DFT results

DFT (r2SCAN) gives the (001) tetragonal Re₂Al₃Si surface [No. 99] a surface energy γ of 1.60 J/m^2.

DFT (r2SCAN) predicts that the (111̄) monoclinic HfTiO₄ surface [No. 13] has a surface energy γ of 1.05 J/m^2.

DFT (r2SCAN) gives the (21-31) surface of Ti6Si2B [P-62m] a surface energy γ of 2.53 J/m^2.

DFT (r2SCAN) gives the (100) orthorhombic HfSnO₄ surface [No. 65] (terminated by O over HfSnO₂) a surface energy γ of 1.21 J/m^2.

DFT (r2SCAN) gives the (101̄) triclinic GdBi₁₁O₁₂(CO₃)(SO₃)₅ surface [No. 1] (remark: may be polar) a surface energy γ of 0.57 J/m^2.

DFT (r2SCAN) gives the (001) monoclinic Hf₅TiN₆ surface [No. 12] (terminated by half a layer of Hf over 3 N) a surface energy γ of 2.93 J/m^2.

DFT (r2SCAN) predicts that the (101) orthorhombic NaLiMg₂Al(PO₄)₃ surface [No. 45] (remark: perhaps lowered by a distortion) has a surface energy γ of 1.25 J/m^2.

DFT (r2SCAN) gives the (101) scheelite-type CaMoO₄ surface (terminated by O over O, Mo and O) a surface energy γ of 0.80 J/m^2.

DFT (r2SCAN) predicts that the (001) orthorhombic ZrVAl surface [No. 74] (terminated by half a layer of V over Zr) has a surface energy γ of 2.11 J/m^2.

hybrid DFT (HSE06) gives the (112̄0) trigonal PbVAsO₆ surface [No. 149] (film 7.5 angstroms in thickness) a surface energy γ of 0.29 J/m^2.

r2SCAN+U predicts that the (101) monoclinic CoCr(BO₃)₂ surface [No. 13] has a surface energy γ of 1.52 J/m^2.

PET-OMat-S (machine-learned potential) predicts that the (010) surface of Co2PtNi4 [Imm2] (3.5 Å film) has a surface energy γ of 2.29 J/m^2.

DFT (r2SCAN) gives the (010) monoclinic Al₅P₃Se₃ surface [No. 8] a surface energy γ of 0.79 J/m^2.

DFT (r2SCAN) predicts that the (221) orthorhombic SrLaGa₃O₇ surface [No. 35] has a surface energy γ of 1.10 J/m^2.

LDA (VWN) gives the (110) cubic HgTl surface [No. 221] (film 10.6 angstroms in thickness) (remark: doubtful: it includes the strain energy of another functional's geometry) a surface energy γ of 0.39 J/m^2.

r2SCAN+rVV10 gives the (110) monoclinic Cu₂In₂TeS₃ surface [No. 5] a surface energy γ of 0.57 J/m^2.

r2SCAN+rVV10 predicts that the (001) tetragonal NbF₄ surface [No. 139] has a surface energy γ of 0.23 J/m^2.

DFT (r2SCAN) gives the (101̄0) hexagonal NbCoRu surface [No. 194] a surface energy γ of 2.49 J/m^2.

DFT (PBEsol) predicts that the (110) surface of Ta8Cr [I4/mmm] (13.8 Å film) has a surface energy γ of 2.59 J/m^2.

DFT (r2SCAN) gives the (102) tetragonal CaMg₂F₆ surface [No. 136] a surface energy γ of 0.74 J/m^2.

r2SCAN+rVV10 gives the (010) monoclinic CuHgInTe₃ surface [No. 8] (terminated by CuHgInTe₃ over CuHgInTe₃) a surface energy γ of 0.39 J/m^2.

hybrid DFT (HSE06) gives the (100) tetragonal CaNiRuGe₂ surface [No. 119] (film 6.0 angstroms in thickness) (remark: doubtful: it includes the strain energy of another functional's geometry) a surface energy γ of 1.55 J/m^2.

r2SCAN+rVV10 gives the (10-11) surface of NaCd2InS4 [R32] a surface energy γ of 0.16 J/m^2.

DFT (r2SCAN) gives the (101̄1) trigonal ErMg₂S₃ surface [No. 164] a surface energy γ of 0.68 J/m^2.

DFT (r2SCAN) gives the (112) surface of KNbO2F [P4/mmm] a surface energy γ of 0.79 J/m^2.

DFT (r2SCAN) predicts that the (103) tetragonal Fe₂Co surface [No. 139] has a surface energy γ of 2.68 J/m^2.

PET-OMAD-S (machine-learned potential) gives the (100) tetragonal CaMg₅La₂ surface [No. 139] (film 9.9 angstroms in thickness) (remark: doubtful: the cells may differ in a second way, such as a distortion that only some of them made, so their differences needn't come from the stated change) a surface energy γ of 0.64 J/m^2.

DFT (r2SCAN) predicts that the (011̄2) rhombohedral LaAgO₂ surface [No. 166] has a surface energy γ of 0.57 J/m^2.

DFT (r2SCAN) predicts that the (100) surface of Ba3Sn2 [P43212] has a surface energy γ of 0.59 J/m^2.

r2SCAN+D4 gives the (11-1) surface of C4S2F12 [P21/c] a surface energy γ of 0.09 J/m^2.

MACE-MPA-0 (machine-learned potential) predicts that the (110) monoclinic MgPb₄S₄Se surface [No. 12] (film 11.6 angstroms in thickness) has a surface energy γ of 0.27 J/m^2.

DFT (r2SCAN) predicts that the (010) surface of Ti2TaAl3 [Cmmm] (17.8 Å film) has a surface energy γ of 1.71 J/m^2.